Calculated properties

- Na2PbI4 (Imma), Imma order with 46% unlike pairs: DFT-HSE06 theoretical band-gap energy 3.15 eV
- Mg6AuZn (I4/mmm): DFT-r2SCAN free-carrier plasma energy without interband screening 7.43 eV, minimum unscreened plasma energy over polarizations 7.19 eV, lowest plasmon energy 10.97 eV, plasmonic quality factor −ε_1/ε_2 at 633 nm 2.1, percentage of solar radiation absorbed by an opaque slab 14 %, luminous transmittance T_lum for a 10 nm thin film 21 %
- YAgSb2 (P4/nmm): PBEsol + SOC λ_ep 0.32, share of the total EPC constant due to the three lowest-frequency phonon branches 16 %, T_c 0.00 K, T_c^aniso 0.00 K, electronic heat capacity coefficient renormalised by electron-phonon coupling 3.7 mJ/(K² mol of formula units), N(E_F) for both spins 0.29 per eV per atom
- C14 TmOs2: DFT-r2SCAN volumetric mass density 17.46 g cm⁻³, ΔE vs. competing phases -255 meV atom⁻¹, density of states at the Fermi level 1.01 per eV per atom
- ordered Ba0.5Sr0.5Pt2 (F-43m): DFT-r2SCAN free-carrier plasma energy without interband screening 3.89 eV, lowest plasmon energy 11.51 eV, plasmonic quality factor −ε_1/ε_2 at 633 nm 0.17, percentage of solar radiation absorbed by an opaque slab 44 %, luminous transmittance T_lum for a 10 nm thin film 22 %, average imaginary part of the interband relative permittivity (800–2500 nm) 23
- NiAs-type ScTe (P63/mmc): DFT-PBEsol E_f -1.23 eV atom⁻¹
- Hf2Ag2ZnF14 (C2/m): DFT-HSE06 E_f -2.85 eV atom⁻¹
- C13H15Cl2NO2 (P-1): r²SCAN+rVV10 shifted to the HSE06 gap theoretical optical absorption onset relative to E_g 0.07 eV, direct absorption onset at α = 10 μm⁻¹ 3.00 eV, α_dir(589 nm) 0.00 per μm, ideal solar cell efficiency η (thickness L = 0.5 μm, direct absorption) 8.7 %
- Zr2VZnN (P4/mmm): DFT-r2SCAN avg. Bader vol. (Zr) 15.4 Å3, avg. Bader vol. (V) 14.0 Å3, avg. Bader vol. (Zn) 22.2 Å3, avg. Bader vol. (N) 11.6 Å3
- In3Sn (C2/m): DFT-r2SCAN density of states at the Fermi energy including spin-orbit interaction 0.46 per eV per atom
- Y3Ag2Zn2 (C2/m): DFT-r2SCAN 4d-projected electron count per Y site in the occupied bands 2.3, occupied Y 4d band center relative to the Fermi level -1.73 eV, 4d-projected electron count per Ag site in the occupied bands 9.7, occupied Ag 4d band center relative to the Fermi level -5.16 eV, 3d-projected electron count per Zn site in the occupied bands 9.9, occupied Zn 3d band center relative to the Fermi level -7.40 eV
- Na2UF6 (Immm): r²SCAN+U shear modulus G 24.7 GPa, Young modulus 63.8 GPa, Poisson ratio (ν) 0.29, volumetric mass density 5.30 g cm⁻³, bulk modulus 50.4 GPa, universal elastic anisotropy (A_U) 1.6 [experiment: density = 5.06 g/cm³ (γ, orthorhombic, X-ray diffraction)]